First-principles data

Cs5SbO (Immm) by r2SCAN+rVV10 shifted to the HSE06 gap → zero-frequency electronic refractive index 2.48, high-frequency dielectric constant 6.13, 589 nm refractive index 2.98, optical anisotropy Δn in the long-wavelength limit 0.055, optical anisotropy Δn (589 nm) 0.493, optical absorption edge at 1 μm⁻¹ (direct transitions only) 1.33 eV
C<sub>11</sub>H<sub>6</sub>AgNO<sub>4</sub> (P-1, triclinic) by r2SCAN+rVV10 shifted to the HSE06 gap → zero-frequency electronic refractive index 1.93, high-frequency dielectric constant 3.73, 589 nm refractive index 2.02, optical anisotropy Δn in the long-wavelength limit 0.505, optical anisotropy Δn (589 nm) 0.609, V<sub>d</sub> 14
CsLu<sub>2</sub>F<sub>8</sub> (Cmmm, orthorhombic) by r2SCAN shifted to the HSE06 gap → zero-frequency electronic refractive index 1.56, high-frequency dielectric constant 2.44, 589 nm refractive index 1.58, optical anisotropy Δn in the long-wavelength limit 0.178, optical anisotropy Δn (589 nm) 0.211, V<sub>d</sub> 36
Bi2Si2O7 (C2/m) by r2SCAN shifted to the HSE06 gap → zero-frequency electronic refractive index 1.98, high-frequency dielectric constant 3.91, 589 nm refractive index 2.02, optical anisotropy Δn in the long-wavelength limit 0.088, optical anisotropy Δn (589 nm) 0.092, V<sub>d</sub> 29